{"formula": "tetragonal Ca2Ba2P2Se", "sg": "I4/mmm", "case": "free holes", "xc": "r²SCAN with spin–orbit coupling", "remark": "The undoped crystal's own electrons and holes change the coefficient by 10 μV/K or more up to 10¹⁸ per cm³ at 600 K and up to 10¹⁹ at 900 K, and the second set's often at heavier doping and lower temperature too. Those values, of which some even have their sign reversed, hang on the gap, and on giving electrons and holes the same relaxation time. r2SCAN usually makes a gap too narrow. HSE06 gives these bands a gap of 1.00 eV", "Seebeck coefficient at 300 K (doping 1e+18 per cm³) [μV/K]": 545, "Seebeck coefficient at 300 K (doping 1e+19 per cm³) [μV/K]": 347, "Seebeck coefficient at 300 K (doping 1e+20 per cm³) [μV/K]": 152, "Seebeck coefficient at 300 K (doping 1e+21 per cm³) [μV/K]": 36}
{"formula": "InAlSb2", "sg": "R3m", "case": "electrons", "xc": "r²SCAN with spin–orbit coupling", "remark": "The undoped crystal's own electrons and holes change the coefficient by 10 μV/K or more up to 10¹⁸ per cm³ at 900 K, and the second set's often at heavier doping and lower temperature too. Those values hang on the gap, and on giving electrons and holes the same relaxation time. r2SCAN usually makes a gap too narrow. HSE06 gives these bands a gap of 0.91 eV", "Seebeck coefficient at 300 K (doping 1e+18 per cm³) [μV/K]": -365, "Seebeck coefficient at 300 K (doping 1e+19 per cm³) [μV/K]": -205, "Seebeck coefficient at 300 K (doping 1e+20 per cm³) [μV/K]": -83, "Seebeck coefficient at 300 K (doping 1e+21 per cm³) [μV/K]": -33}
{"formula": "tetragonal PdPbF4", "sg": "I4/mcm", "case": "mobile electrons", "xc": "HSE06 with spin–orbit coupling", "Seebeck coefficient at 300 K (doping 1e+18 per cm³) [μV/K]": -500, "Seebeck coefficient at 300 K (doping 1e+19 per cm³) [μV/K]": -305, "Seebeck coefficient at 300 K (doping 1e+20 per cm³) [μV/K]": -130, "Seebeck coefficient at 300 K (doping 1e+21 per cm³) [μV/K]": -47}
{"formula": "hexagonal CuCaSb", "sg": "P6_3/mmc", "case": "mobile electrons", "xc": "r²SCAN with spin–orbit coupling", "remark": "The undoped crystal's own electrons and holes change the coefficient by 10 μV/K or more up to 10²⁰ per cm³ at 300 K, up to 10²¹ at 600 K and up to 10²¹ at 900 K, and the second set's often at heavier doping and lower temperature too. Those values hang on the overlap, and on giving electrons and holes the same relaxation time. r2SCAN can close a real gap. HSE06 gives these bands a gap of 0.11 eV", "Seebeck coefficient at 300 K (doping 1e+18 per cm³) [μV/K]": -45, "Seebeck coefficient at 300 K (doping 1e+19 per cm³) [μV/K]": -61, "Seebeck coefficient at 300 K (doping 1e+20 per cm³) [μV/K]": -129, "Seebeck coefficient at 300 K (doping 1e+21 per cm³) [μV/K]": -87}
{"formula": "Ba3Sb2P", "sg": "P-62m", "case": "holes", "xc": "HSE06 with spin–orbit coupling", "Seebeck coefficient at 300 K (doping 1e+18 per cm³) [μV/K]": 431, "Seebeck coefficient at 300 K (doping 1e+19 per cm³) [μV/K]": 239, "Seebeck coefficient at 300 K (doping 1e+20 per cm³) [μV/K]": 87, "Seebeck coefficient at 300 K (doping 1e+21 per cm³) [μV/K]": 18}
{"formula": "monoclinic Ca3Si2O7", "sg": "P2_1/c", "case": "free holes", "xc": "r²SCAN with spin–orbit coupling", "Seebeck coefficient at 300 K (doping 1e+18 per cm³) [μV/K]": 649, "Seebeck coefficient at 300 K (doping 1e+19 per cm³) [μV/K]": 451, "Seebeck coefficient at 300 K (doping 1e+20 per cm³) [μV/K]": 256, "Seebeck coefficient at 300 K (doping 1e+21 per cm³) [μV/K]": 79}
{"formula": "Sn7GeO16", "sg": "Immm", "case": "holes", "xc": "r²SCAN with spin–orbit coupling", "Seebeck coefficient at 300 K (doping 1e+18 per cm³) [μV/K]": 549, "Seebeck coefficient at 300 K (doping 1e+19 per cm³) [μV/K]": 352, "Seebeck coefficient at 300 K (doping 1e+20 per cm³) [μV/K]": 168, "Seebeck coefficient at 300 K (doping 1e+21 per cm³) [μV/K]": 49}
{"formula": "triclinic MgS2O7", "sg": "P-1", "case": "mobile electrons", "xc": "r²SCAN with spin–orbit coupling", "Seebeck coefficient at 300 K (doping 1e+18 per cm³) [μV/K]": -434, "Seebeck coefficient at 300 K (doping 1e+19 per cm³) [μV/K]": -241, "Seebeck coefficient at 300 K (doping 1e+20 per cm³) [μV/K]": -84, "Seebeck coefficient at 300 K (doping 1e+21 per cm³) [μV/K]": -18}
{"formula": "Ga2SbP", "sg": "P-4m2", "case": "holes", "xc": "HSE06 with spin–orbit coupling", "Seebeck coefficient at 300 K (doping 1e+18 per cm³) [μV/K]": 295, "Seebeck coefficient at 300 K (doping 1e+19 per cm³) [μV/K]": 145, "Seebeck coefficient at 300 K (doping 1e+20 per cm³) [μV/K]": 78}
{"formula": "anti-K2NiF4-type K4OBr2", "case": "free holes", "xc": "r²SCAN with spin–orbit coupling", "Seebeck coefficient at 300 K (doping 1e+18 per cm³) [μV/K]": 716, "Seebeck coefficient at 300 K (doping 1e+19 per cm³) [μV/K]": 517, "Seebeck coefficient at 300 K (doping 1e+20 per cm³) [μV/K]": 320, "Seebeck coefficient at 300 K (doping 1e+21 per cm³) [μV/K]": 131}
{"formula": "monoclinic SnSe5", "sg": "C2/m", "case": "free holes", "xc": "r²SCAN with spin–orbit coupling", "remark": "The undoped crystal's own electrons and holes change the coefficient by 10 μV/K or more up to 10¹⁸ per cm³ at 600 K and up to 10¹⁹ at 900 K, and the second set's often at heavier doping and lower temperature too. Those values, of which some even have their sign reversed, hang on the gap, and on giving electrons and holes the same relaxation time. r2SCAN usually makes a gap too narrow. HSE06 gives these bands a gap of 0.76 eV", "Seebeck coefficient at 300 K (doping 1e+18 per cm³) [μV/K]": 558, "Seebeck coefficient at 300 K (doping 1e+19 per cm³) [μV/K]": 362, "Seebeck coefficient at 300 K (doping 1e+20 per cm³) [μV/K]": 181, "Seebeck coefficient at 300 K (doping 1e+21 per cm³) [μV/K]": 52}
{"formula": "monoclinic Y2Cl3", "sg": "C2/m", "case": "free holes", "xc": "r²SCAN with spin–orbit coupling", "remark": "The undoped crystal's own electrons and holes change the coefficient by 10 μV/K or more up to 10¹⁸ per cm³ at 600 K and up to 10²⁰ at 900 K, and the second set's often at heavier doping and lower temperature too. Those values, of which some even have their sign reversed, hang on the gap, and on giving electrons and holes the same relaxation time. r2SCAN usually makes a gap too narrow. HSE06 gives these bands a gap of 1.22 eV", "Seebeck coefficient at 300 K (doping 1e+18 per cm³) [μV/K]": 704, "Seebeck coefficient at 300 K (doping 1e+19 per cm³) [μV/K]": 506, "Seebeck coefficient at 300 K (doping 1e+20 per cm³) [μV/K]": 308, "Seebeck coefficient at 300 K (doping 1e+21 per cm³) [μV/K]": 117}
{"formula": "Ca2Zn2As3", "sg": "C2/m", "case": "holes", "xc": "r²SCAN with spin–orbit coupling", "remark": "The undoped crystal's own electrons and holes change the coefficient by 10 μV/K or more up to 10¹⁸ per cm³ at 600 K and up to 10¹⁹ at 900 K, and the second set's often at heavier doping and lower temperature too. Those values hang on the gap, and on giving electrons and holes the same relaxation time. r2SCAN usually makes a gap too narrow. HSE06 gives these bands a gap of 0.80 eV", "Seebeck coefficient at 300 K (doping 1e+18 per cm³) [μV/K]": 483, "Seebeck coefficient at 300 K (doping 1e+19 per cm³) [μV/K]": 287, "Seebeck coefficient at 300 K (doping 1e+20 per cm³) [μV/K]": 106, "Seebeck coefficient at 300 K (doping 1e+21 per cm³) [μV/K]": 11}
{"formula": "tetragonal TiMg2O4", "sg": "P4_122", "case": "free holes", "xc": "r²SCAN with spin–orbit coupling", "remark": "The holes are so heavy that they may hop rather than move in bands, which the calculation assumes", "Seebeck coefficient at 300 K (doping 1e+18 per cm³) [μV/K]": 775, "Seebeck coefficient at 300 K (doping 1e+19 per cm³) [μV/K]": 576, "Seebeck coefficient at 300 K (doping 1e+20 per cm³) [μV/K]": 378, "Seebeck coefficient at 300 K (doping 1e+21 per cm³) [μV/K]": 183}
{"formula": "rhombohedral AgBiSe2", "sg": "R-3m", "case": "holes", "xc": "HSE06 with spin–orbit coupling", "Seebeck coefficient at 300 K (doping 1e+18 per cm³) [μV/K]": 554, "Seebeck coefficient at 300 K (doping 1e+19 per cm³) [μV/K]": 360, "Seebeck coefficient at 300 K (doping 1e+20 per cm³) [μV/K]": 187, "Seebeck coefficient at 300 K (doping 1e+21 per cm³) [μV/K]": 67}
{"formula": "monoclinic In2TeSe2", "sg": "C2/m", "case": "free holes", "xc": "r²SCAN with spin–orbit coupling", "remark": "The undoped crystal's own electrons and holes change the coefficient by 10 μV/K or more up to 10¹⁸ per cm³ at 600 K and up to 10¹⁹ at 900 K, and the second set's often at heavier doping and lower temperature too. Those values, of which some even have their sign reversed, hang on the gap, and on giving electrons and holes the same relaxation time. r2SCAN usually makes a gap too narrow. HSE06 gives these bands a gap of 0.91 eV", "Seebeck coefficient at 300 K (doping 1e+18 per cm³) [μV/K]": 534, "Seebeck coefficient at 300 K (doping 1e+19 per cm³) [μV/K]": 336, "Seebeck coefficient at 300 K (doping 1e+20 per cm³) [μV/K]": 139}